Calculated properties

InLuPbS4 in Pnma, orthorhombic by r2SCAN meta-GGA → computed band gap Eg 1.8 eV
YNiSb in F-43m, at 2 GPa by GW (G0W0 from PBE) → computed band gap Eg 0.9 eV
MoTe2 (molybdenum ditelluride), 2D slab by LAK → computed band gap Eg 1.4 eV
Lu2Mn2Se5 in C2/m by HSE06 hybrid DFT → computed band gap Eg 2.0 eV